Calculations on Mg5O6V (space group C2/m, no. 12) with HSE06 yield a unit-cell volume (Z = 2) of 226.1 Å³ and a volume per atom of 9.420 Å³. Calculations on O5Sr2Te (space group C2/c, no. 15) with r2SCAN yield a unit-cell volume of 474.2 Å³, a number of atoms in the cell of 32 and a volume per atom of 14.82 Å³. With r2SCAN, we obtain for CsF6LuRb2 (space group P2_1, no. 4) a unit-cell volume (Z = 2) of 423.0 Å³. With r²SCAN+D3(BJ)-ATM, we obtain for Al4InP5 (space group I-4, no. 82) a unit-cell volume of 424.8 Å³ and a number of formula units Z of 2. With r²SCAN+rVV10, we obtain for GaNbO5Sb (space group Pbam, no. 55) a unit-cell volume (32 atoms) of 395.5 Å³. Calculations on Cd5S2Se3 (space group I-4m2, no. 119) with PET-OMat-S (machine-learned potential) yield a unit-cell volume of 566.9 Å³ and a number of formula units Z of 2. Calculations on Cu2MgO4Ti (space group I-4, no. 82) with MACE-MPA-0 (machine-learned potential) yield a unit-cell volume of 200.8 Å³, a number of formula units Z of 2 and a volume per atom of 12.55 Å³. Calculations on LiSrCuO2 (space group I4/mmm) with r2SCAN yield a unit-cell volume (20 atoms) of 284.4 Å³.